We ran r2SCAN+rVV10 with HSE06 band edges on a P-for-S substitution in beta-GeS2 (4e site, x = 0.07, y = 0.17, z = 0.6, in the growth limit that most favours the defect) and found that its defect formation energy of the +2 charge state for E_F at the valence band edge is 0.39 eV, its defect formation energy of the +1 charge state for E_F at the valence band edge is -0.03 eV, its defect formation energy of the 0 charge state for E_F at the valence band edge is 1.30 eV and its defect formation energy of the -1 charge state for E_F at the valence band edge is 3.24 eV.

We ran r2SCAN on Sn2AsS (R-3m) and found that its V_zz at the S nucleus is -1.37 ×10²¹ V/m², its asymmetry parameter of the electric field gradient at S is 0.00, its magnitude of C_Q(S) is 2.29 MHz and its max. NQR freq. (S) is 1.15 MHz.

We ran PET-OMat-S (machine-learned potential) on TiV5Sn2 (P-4m2) and found that its shear modulus (VRH average) is 26.78 GPa, its Young's modulus (Voigt–Reuss–Hill average) is 75.22 GPa, its C11 is 179.8 GPa, its C12 is 88.37 GPa, its C13 is 112.9 GPa and its C33 is 200.1 GPa.

We ran r2SCAN on the (1 1 1) surface of LiLa4AlO8 (Cmmm) and found that its E_surf is 1.03 J m-2.